| compound | symmetry | theory | cell volume V [Å³] | number of formula units Z |
|---|---|---|---|---|
| monoclinic ScY$_4$SiTe$_5$ | C2/m | PBEsol | 631.3 | 2 |